Within r2SCAN, the N_{O}–Ga_{Si} complex in α-quartz silica is found to have an ε(1+/0) − Ev of 0.83 eV, an ε(0/1-) − Ev of 2.08 eV and an ε(1-/2-) − Ev of 4.55 eV.
Within r2SCAN with HSE06 band edges, F_{Se} in Mg2GeSe4 (space group Pnma) (site 8d at 0.17 0.52 0.25) is found to have an ε(1+/0) − Ev of 1.32 eV, an Ec − ε(1+/0) of 1.11 eV, an ε(0/1-) − Ev of 1.38 eV and an Ec − ε(0/1-) of 1.05 eV.